First-principles data

According to r2SCAN+U+rVV10, tetragonal FeCoCl4 (P-42c, #112) has a 300 K effective density of valence-band states N_V of 3.3e+20 cm⁻³, a valence-band separation E_v1 − E_v2 within the VBM spin channel of 0.00 eV and a separation of the valence-band edges of the two spin channels of 0.66 eV.
According to r2SCAN, monoclinic EuPS3 (P2_1/c, #14) has a vibrational Helmholtz free energy at 50 K of 44 meV per atom, a vibrational Helmholtz free energy at 100 K of 40 meV per atom, a vibrational Helmholtz free energy at 200 K of 23 meV per atom, a vibrational Helmholtz free energy at 298 K of -4 meV per atom, a vibrational Helmholtz free energy at 600 K of -126 meV per atom and a vibrational Helmholtz free energy at 1000 K of -346 meV per atom.
At the r2SCAN level, monoclinic Al2Pd8Zr (C2/m, #12) shows a lightness in the CIE L*a*b* color space of 78, a CIE a* of 2, a CIELAB yellow-blue coordinate b* of -1 and a chroma C* of 2.
At the r2SCAN with independent particles and HSE06's gap, where absorption reaches 1 per μm level, gamma-GaSe (R3m, #160) (remark: by direct transitions alone, 0.34 eV above the indirect gap) shows an optical absorption edge taken at α = 1 μm⁻¹ of 2.07 eV.